Computed values

tetragonal Co-Pt compound CoPt$_{3}$ (space group P4/nmm, tetragonal) by BEEF-vdW (remark: another spin order may be lower) → magnetic moment per formula unit 2.35 μB
Ti2IBr3 (space group Pmn21) by r2SCAN+rVV10 → net moment per formula unit 0.00 μB
monoclinic barium strontium tin oxide BaSr$_{3}$Sn$_{4}$O$_{12}$ (space group Pm, monoclinic) by r2SCAN → total spin moment 0.00 μB/formula unit
monoclinic dititanium trioxide (Ti$_{2}$O$_{3}$) (space group C2/c, monoclinic) by r2SCAN+U (remark: the magnetic order is undecided) → net magnetic moment 0.00 μB/formula unit
monoclinic F$_{2}$HfO$_{2}$Zn (space group P2/c, monoclinic) by r2SCAN+rVV10 → net magnetic moment 0.00 μB/formula unit
HgIn4Te3 (space group I4/mcm) by r2SCAN+rVV10 → magnetic moment 0.00 μB per formula unit
Ca(PF6)Cl (space group P-1) by r2SCAN → net moment 0.00 μB/formula unit
orthorhombic cobaltous sulfate (CoSO$_{4}$) (space group Cmcm, orthorhombic) by RPBE (remark: other calculations of this phase find no net moment) → total magnetic moment per formula unit 3.0 μB
scrutinyite (plumbic oxide) by r2SCAN → total spin moment 0.00 μB per formula unit
La3Ti2Ge4N11 (space group P4bm) by r2SCAN → net moment per formula unit 0.00 μB
Sr3PaO6 (space group P21/c) by r2SCAN (remark: the magnetic order is undecided) → magnetic moment 1.0 μB per formula unit
tetragonal lithium beryllium phosphide LiBeP (space group P4/nmm, tetragonal) by r2SCAN → total spin moment 0.00 μB/formula unit